Simulation summary

low-temperature rhombohedral GaMo4S8 was studied in r²SCAN shifted to the HSE06 gap, where its theoretical blueshift of the absorption onset from the bandgap equals 0.10 eV, its E_onset (direct absorption, α = 10/μm) equals 1.35 eV, its direct absorption coefficient at 589 nm equals 8.7 per μm and its ideal PCE at 0.5 μm absorber thickness (direct transitions only) equals 21.4 %.
Within DFT-HSE06, KZnCrF6 [P-31c] is found to have a theoretical energy gap of 5.98 eV.